First-principles data

Calculations on LiCaLaTeO₆ [No. 7] with r²SCAN yield a magnetic moment per formula unit of 0.00 μB. With r²SCAN, we obtain for Ho₄OsCu₃ [No. 229] (remark: 4f moments left out) a net moment per formula unit of 0.00 μB. Calculations on VMnAl2 [P4/mmm] with LDA (remark: another spin order may be lower) yield a net magnetic moment per formula unit of 1.94 μB. With r²SCAN, we obtain for MgPuS₂ [No. 164] a net magnetic moment of 1.99 μB/formula unit. With r²SCAN+rVV10, we obtain for RbIn₂As₂ [No. 12] a total magnetic moment per formula unit of 0.00 μB. With vdW-DF-cx, we obtain for scheelite-type SrMoO₄ a magnetic moment of 0.00 μB per formula unit. With MS2, we obtain for Mo₂Ir₃Co₃ [No. 187] a net magnetic moment of 3.86 μB/formula unit. Calculations on CoPtPd [No. 156] with r²SCAN (remark: other calculations of this phase find no net moment) yield a magnetic moment of 2.68 μB/formula unit. Calculations on Pb₂TiO₃ [No. 8] with r²SCAN+U+rVV10 yield a net magnetic moment of 0.00 μB/formula unit. With GGA-PBEsol, we obtain for Ta₂Sn₂C [No. 164] a total magnetic moment per formula unit of 0.00 μB. With r²SCAN, we obtain for Ca4AgZn4 [I4/mmm] a magnetic moment per formula unit of 0.00 μB. Calculations on Ba₂Ge₂Te₅ [No. 33] with r²SCAN+rVV10 yield a net moment of 0.00 μB per formula unit.